Crystal  Symmetry  System  Method  Remark  Computed band gap [eV]  experimental value
monoclinic CeFe2Cl8  C2/m  -  hybrid DFT (HSE06)  -  0.41  -
HgMn(SeO$_{4}$)$_{2}$  #12  -  hybrid DFT (HSE06)  -  2.27  -
SrCa2Co3N3  P42/mmc  -  DFT (r2SCAN)  -  0.14  -
RaTiTeO6  P-31c  -  hybrid DFT (HSE06)  -  4.06  -
Co$_{2}$FeF$_{8}$  #42  -  hybrid DFT (HSE06)  -  2.02  -
Cs$_{2}$SeI$_{4}$  #139  (001) biaxial strain, ε = +3%  DFT (r2SCAN)  -  1.81  -
CsDyMgTe$_{3}$  #63  -  hybrid DFT (HSE06)  4f levels left out  2.36  -
ZnMoO3  R3c  -  hybrid DFT (HSE06)  -  0.00  -
KAgCO3  Ibca  -  hybrid DFT (HSE06)  -  3.79  -
BaTi3(BO3)4  C2  -  hybrid DFT (HSE06)  -  1.54  -
AcCuTe$_{2}$  #14  -  hybrid DFT (HSE06)  -  1.42  -
Ba$_{3}$Sc$_{2}$TeO$_{9}$  #186  -  hybrid DFT (HSE06)  -  4.97  -
RbAuSe  #51  -  r2SCAN+rVV10  -  1.43  -
potassium tetrafluoroaurate(III)  #140  -  GW (G0W0 from r2SCAN)  -  6.93  -
Li4AgCrCl8  Cmmm  -  hybrid DFT (HSE06)  -  2.95  -
C$_{2}$H$_{4}$F$_{2}$O$_{6}$Pb$_{2}$S$_{2}$  #15  -  hybrid DFT (HSE06)  -  5.83  -
PbSnCuSe$_{3}$  #11  -  DFT (r2SCAN)  -  0.00  -
Ba$_{2}$TiOS$_{3}$  #71  -  MS-PBEl  -  1.19  -
Fe2HfF8  I-42m  (110) surface, 7.0 Å film  hybrid DFT (HSE06)  -  3.95  -
SiO2  P6322  -  AK13  -  8.46  SiO2 (amorphous, fused silica): band gap 9.0 eV (298 K)
Mg$_{3}$O(OH)$_{4}$  #164  -  hybrid DFT (HSE06)  -  5.84  -
LaRh$_{3}$As  #107  -  DFT (r2SCAN)  -  0.00  -
FeGaI$_{6}$  #8  at 0.5 GPa  PBEsol0  -  2.62  -
Sn$_{4}$GeSiC$_{2}$  #6  uniaxially strained by +4.5% along [100]  hybrid DFT (HSE06)  -  0.00  -